First-principles data

DFT-r2SCAN predicts that MgRu2Y3 [P4/mmm, #123] has a 11 component of the elastic stiffness tensor in Voigt notation of 154 GPa, a 12 component of the elastic stiffness tensor in Voigt notation of 43.3 GPa, a 13 component of the elastic stiffness tensor in Voigt notation of 43.6 GPa, a 33 component of the elastic stiffness tensor in Voigt notation of 77.8 GPa, a 44 component of the elastic stiffness tensor in Voigt notation of 35.2 GPa and a 66 component of the elastic stiffness tensor in Voigt notation of 24.6 GPa.
DFT (LDA) predicts that ordered Al2Zr0.5Ti0.5O5 [Amm2, #38] has a directionally averaged hole effective mass (harmonic mean) of 1.078 m_e.
PET-OMAD-S (machine-learned potential) gives BiInSb2Te6 [C2, #5] (ordered, space group C2, 54% unlike pairs) a V/N of 31.0 Å^3/atom.
DFT-HSE06 gives Ba2IrO12Rh3 [R3m, #160] a magnitude of the largest Rh magnetic moment within atomic spheres of 0.81 μB, a magnitude of the largest Ir magnetic moment within atomic spheres of 0.60 μB and a magnitude of the largest O magnetic moment within atomic spheres of 0.31 μB.
DFT-PBEsol predicts that ordered Ga0.375Al0.625P [P3m1, #156] has a lowest zone-center optical phonon frequency (negative if imaginary) of 41.23 1/cm, a lattice thermal conductivity at 300 K, averaged over x, y and z of 39.85 W/m-K, a κ_lat ⊥ c at 300 K of 46.02 W/m-K, a c-axis κ_lat at 300 K of 27.51 W/m-K and an average lattice thermal conductivity of the isotopically pure crystal at 300 K of 40.58 W/m-K.
DFT-r2SCAN predicts that BCo3GeY [P6/mmm, #191] has an E_form of -0.42 eV per atom.
DFT-r2SCAN gives Ag3(PO4)2 [P21/c] a P-site V_zz of -3.11 ×10²¹ V/m² and a P-site field-gradient asymmetry parameter of 0.11.
DFT-r2SCAN predicts that La4O4Sb3 [Amm2, #38] has an interband ε_2 at 0.5 eV of 28, an interband ε_2 at 0.75 eV of 24, an interband ε_2 at 1 eV of 5.2, an interband ε_2 at 1.25 eV of 1.9, an interband ε_2 at 1.5 eV of 1.2 and an interband ε_2 at 2 eV of 2.9.
DFT-r2SCAN predicts that ZnSnF6 (zinc hexafluorostannate) [R-3, #148] has a mean Bader atomic volume of zinc of 8.4 Å^3, a mean Bader atomic volume of tin of 9.2 Å^3 and a mean Bader atomic volume of fluorine of 14.8 Å^3.
DFT-r2SCAN gives Cu3Ga4MgSr2 [P-4m2, #115] a mean Bader charge on strontium atoms of 1.35 e, a mean Bader charge on magnesium atoms of 1.44 e, a mean Bader charge on copper atoms of -0.61 e and a mean Bader charge on gallium atoms of -0.58 e.
optB88-vdW gives Nb5S12Zn [P2/c, #13] an E_form of -0.95 eV per atom.
r2SCAN+rVV10 gives MnBr3 (manganese tribromide) [R-3, #148] (magnetic moments reversed on every other (0001) plane) a V/N of 27.5 Å^3/atom.
r2SCAN+U gives NaO5V2 [Pmmn, #59] a density of 3.49 g cm⁻³ and a decomposition energy (negative if stable) of -4 meV per atom. In the lab, NaO5V2 (α', Pmn21) shows a density of 3.42 g/cm³ (directly measured density).
DFT-r2SCAN gives O6SbScSr2 [C2/m, #12] an E_form of -2.96 eV per atom.
r2SCAN+rVV10 gives BiCuF6 [C2/m, #12] a closest Cu–F contact distance of 1.86 Å and a closest Bi–F contact distance of 2.24 Å.
r2SCAN+U+rVV10 gives Cl6NbV [P-31m, #162] a μ_0M of 0.12 T.